When SrCaBiI (R-3m, #166) is calculated with r2SCAN+rVV10, the layer electron affinity is 3.32 eV, the layer thickness between outermost nuclei is 11.49 Å, the layer strain when freed is -0.9 %, the layer spacing in the crystal is 14.22 Å and the shortest contact between layers is 4.18 Å.